DFT results

We ran HSE06 with spin–orbit coupling on the interface of aluminum nitride with Ga0.5Al0.5N, pseudomorphic on Al0.6875Ga0.3125N(0001) (remark: this method failed a lab check: barrier for holes) and found that its VBM of AlN relative to Ga0.5Al0.5N is -0.327 eV.